Task: estimate the r2SCAN+rVV10 result for LiMnAuTe2 (P3m1, #156).
Answer: net magnetic moment 0.00 μB per formula unit

Q: What does r2SCAN give for Hf5TaAs3 (Pnnm)?
A: The net magnetic moment is 0.00 μB per formula unit.

Task: estimate the r2SCAN result for Pt5AuO8 (P-4m2, #115).
Answer: net magnetic moment 0.83 μB per formula unit

Q: What does PBE give for AgCdInI6 (C2, #5)?
A: The net magnetic moment is 0.00 μB per formula unit.

Q: What does r2SCAN give for SrPt2O6 (P-31m)?
A: The net magnetic moment is 0.00 μB per formula unit.

Task: estimate the r2SCAN result for tetragonal scheelite BiVO4 (I41/a).
Answer: net magnetic moment 0.00 μB per formula unit

Q: What does r2SCAN+rVV10 give for Ni3In2Se2 (R-3m)?
A: The net magnetic moment is 0.00 μB per formula unit.

Task: estimate the r2SCAN result for Ca7MgTa32O88 (P312).
Answer: net magnetic moment 0.00 μB per formula unit

Task: estimate the r2SCAN+rVV10 result for YFe2B2 (I4/mmm, #139).
Answer: net magnetic moment 1.90 μB per formula unit

Q: What does r2SCAN+U give for Li2CrO3 (Cmc21, #36)?
A: The net magnetic moment is 2.00 μB per formula unit.

Task: estimate the r2SCAN+U result for K3ZnMn2F9 (P-3m1).
Answer: net magnetic moment 0.00 μB per formula unit

Q: What does revTPSS give for TiTaC2 (I41/amd, #141)?
A: The net magnetic moment is 0.00 μB per formula unit.

Q: What does r2SCAN+rVV10 give for Rb3NaRuBr6 (R-3c, #167)?
A: The net magnetic moment is 0.00 μB per formula unit.

Task: estimate the HSE06+D3 result for L12 FePt3.
Answer: net magnetic moment 5.37 μB per formula unit

Q: What does r2SCAN give for NaPuMoO4(SeO4) (I-4, #82)?
A: The net magnetic moment is 5.00 μB per formula unit.

Q: What does LDA give for FeB-type MnB (Pnma, #62)?
A: The net magnetic moment is 1.57 μB per formula unit.

Q: What does r2SCANh give for Ca12Bi7AlGe12O48 (R-3, #148)?
A: The net magnetic moment is 0.00 μB per formula unit.

Task: estimate the r2SCAN+rVV10 result for Hf2Ta5Ge2C6 (R-3m, #166).
Answer: net magnetic moment 0.00 μB per formula unit

Task: estimate the r2SCAN result for ScZnIn (P63mc, #186).
Answer: net magnetic moment 0.00 μB per formula unit

Q: What does r2SCAN+U give for KCoF4 (P4/mbm)?
A: The net magnetic moment is 0.00 μB per formula unit.

Q: What does HSE06+D3 give for Sr(AsF6)2 (P-4m2, #115)?
A: The net magnetic moment is 0.00 μB per formula unit.

Q: What does rVV10 give for Fe2BP3O12 (P63/m) (remark: in its own antiferromagnetic order)?
A: The net magnetic moment is 0.00 μB per formula unit.

Task: estimate the r2SCAN+rVV10 result for Rb8Hg2Al5VTe16 (P-42m, #111).
Answer: net magnetic moment 0.00 μB per formula unit

Q: What does PBEsol give for Fe2PtCo (I4/mmm, #139)?
A: The net magnetic moment is 7.14 μB per formula unit.

Q: What does r2SCAN+rVV10 give for In6Se7 (P21/m, #11)?
A: The net magnetic moment is 0.00 μB per formula unit.

Q: What does r2SCAN give for ZnTi5N6 (C2/m)?
A: The net magnetic moment is 0.00 μB per formula unit.

Task: estimate the r2SCAN result for FeMoPBi (P3m1, #156) (remark: another spin order may be lower).
Answer: net magnetic moment 1.73 μB per formula unit

Q: What does HSE06+D3 give for IrSiTe3 (R-3, #148)?
A: The net magnetic moment is 0.00 μB per formula unit.

Q: What does r2SCAN+rVV10 give for CsCePo2 (R-3m, #166)?
A: The net magnetic moment is 0.00 μB per formula unit.

Task: estimate the r2SCAN result for Fe4Co3 (R-3m, #166).
Answer: net magnetic moment 16.61 μB per formula unit

Q: What does PW91+U give for CsCrS2 (R-3m, #166) (remark: other calculations of this phase find no net moment)?
A: The net magnetic moment is 3.0 μB per formula unit.

Task: estimate the r2SCAN result for Ba2LuHfHO5 (Cmcm).
Answer: net magnetic moment 0.00 μB per formula unit